DFT results

Q: What does HSE06+D3 give for C15 GdFe2 [Fd-3m]?
A: The unit cell volume is 399.6 Å³, the number of formula units Z is 8 and the volume per atom is 16.65 Å³.

Task: estimate the PBEsol result for CaIr₂Pb₇ [I4/mmm, No. 139].
Answer: volume of the unit cell 512.1 Å³ and number of atoms in the cell 20

Q: What does LDA give for In2PSb [P3m1]?
A: The volume of the conventional unit cell is 233.2 Å³, the number of atoms in the cell is 8 and the volume per atom is 29.15 Å³.

Task: estimate the r2SCAN result for TiCu₅Au₄ [C2/m, No. 12].
Answer: unit-cell volume (Z = 2) 287.6 Å³

Task: estimate the r2SCAN result for In₄GaAs₅ [Imm2, No. 44].
Answer: volume of the conventional unit cell 545.7 Å³, number of formula units Z 2 and volume per atom 27.28 Å³

Q: What does r²SCAN+rVV10 give for Sr2CuSbI2 [R3m]?
A: The volume of the conventional unit cell (hexagonal axes) is 623.9 Å³ and the number of atoms in the cell is 18.

Task: estimate the HSE06 result for Cr₂As [Fm3̄m, No. 225] (remark: not the ground state; doubtful).
Answer: unit cell volume (12 atoms) 240.1 Å³ and volume per atom 20.01 Å³

Q: What does r2SCAN give for MgNiO₂ [C2/m, No. 12]?
A: The cell volume is 365.6 Å³ and the number of atoms in the cell is 40.

Task: estimate the r2SCAN result for LaBi₂O₄I [P4/mmm, No. 123].
Answer: volume of the unit cell 157.4 Å³ and number of atoms in the cell 8

Task: estimate the r2SCAN result for Al₄As₃Sb [I4̄2m, No. 121].
Answer: volume of the conventional unit cell 781.2 Å³, number of formula units Z 4 and volume per atom 24.41 Å³

Task: estimate the PET-OMat-S (machine-learned potential) result for ordered Cd₀.₅Zn₀.₅S₀.₇₅Se₀.₂₅ [Pm, No. 6].
Answer: unit cell volume (8 atoms) 191.3 Å³

Q: What does r2SCAN give for rocksalt EuS?
A: The unit cell volume (8 atoms) is 202.6 Å³.

Q: What does MACE-MPA-0 (machine-learned potential) give for CaMgZn₂Se₄ [Imm2, No. 44]?
A: The volume of the conventional unit cell (Z = 4) is 920.0 Å³.

Q: What does PBEsol give for Nb₂SiC [P6₃/mmc, No. 194]?
A: The unit cell volume is 109.0 Å³ and the number of formula units Z is 2.

Q: What does PBEsol give for AuCu3-type LaSn₃?
A: The unit cell volume is 105.9 Å³ and the number of formula units Z is 1.

Q: What does EAM (force field) give for Ni₂CuAl₃ [Cmmm, No. 65]?
A: The unit cell volume is 162.2 Å³ and the number of atoms in the cell is 12.

Q: What does r2SCAN give for Hf2NbMn3 [Amm2]?
A: The unit cell volume (Z = 4) is 404.9 Å³.

Task: estimate the r2SCAN result for Hf₃CoCu₂Al₃ [P6̄2m, No. 189].
Answer: unit cell volume 142.0 Å³, number of atoms in the cell 9 and volume per atom 15.78 Å³

Task: estimate the r2SCAN result for H₂InPO₅ [P1̄, No. 2].
Answer: cell volume V 185.9 Å³ and number of formula units Z 2

Q: What does r2SCAN give for Co₂NiAl₅ [I4mm, No. 107]?
A: The cell volume is 197.9 Å³ and the number of formula units Z is 2.

Task: estimate the LDA result for Y2Si3 [Imm2].
Answer: conventional cell volume 201.4 Å³, number of formula units Z 2 and volume per atom 20.14 Å³

Task: estimate the LDA result for AgHg₂GaS₄ [I4̄2m, No. 121].
Answer: unit cell volume 360.9 Å³ and number of atoms in the cell 16

Q: What does EAM (force field) give for Fe₅CoPd₃Pt [Pmm2, No. 25]?
A: The unit-cell volume is 128.9 Å³, the number of formula units Z is 1 and the volume per atom is 12.89 Å³.

Task: estimate the r2SCAN result for Nd3FeO6 [Cmc21].
Answer: unit cell volume (40 atoms) 599.2 Å³

Task: estimate the r2SCAN result for Si₃As₂ [P6₃/mmc, No. 194].
Answer: volume of the conventional unit cell 1112 Å³, number of atoms in the cell 30 and volume per atom 37.08 Å³

Q: What does PBEsol give for D022 TaPd₃?
A: The conventional cell volume is 119.4 Å³ and the number of atoms in the cell is 8.

Task: estimate the r²SCANh result for zincblende HgTe.
Answer: conventional cell volume (8 atoms) 281.4 Å³

Q: What does r2SCAN give for La5B2N6 [C2/m]?
A: The cell volume V is 405.1 Å³ and the number of atoms in the cell is 26.

Q: What does PET-OMat-S (machine-learned potential) give for B₂AsBi [P4̄m2, No. 115]?
A: The unit cell volume is 69.20 Å³ and the number of atoms in the cell is 4.

Task: estimate the PBE+U result for Rb₃K₂Mn₃O₆ [I4̄2d, No. 122].
Answer: unit cell volume 1154 Å³ and number of formula units Z 4

Task: estimate the r²SCAN+rVV10 result for HfSn₄S₇Se₃ [P3m1, No. 156].
Answer: volume of the conventional unit cell (Z = 1) 357.3 Å³ and volume per atom 23.82 Å³

Task: estimate the r2SCAN result for CaW₂O₆ [Pmn2₁, No. 31].
Answer: volume of the conventional unit cell 226.1 Å³ and number of formula units Z 2